Q: What does r2SCAN with HSE06 band edges give for boron-site beryllium in low-pressure magnesium boron nitride (growth conditions giving the lowest defect formation energy) (remark: further charges may be stable)?
A: The formation energy with Fermi level at valence band top (charge 0) is 1.76 eV and the formation energy with Fermi level at valence band top (charge -1) is 2.56 eV.

Q: What does r2SCAN with HSE06 band edges give for antimony-site tin in half-Heusler ScNiSb (growth conditions giving the lowest defect formation energy) (remark: Its formation energy is below zero at every Fermi level, so either the crystal takes up this defect in bulk, or a competing phase that would limit it isn't listed)?
A: The formation energy with Fermi level at valence band top (charge 0) is -0.28 eV and the formation energy with Fermi level at valence band top (charge -1) is -0.25 eV.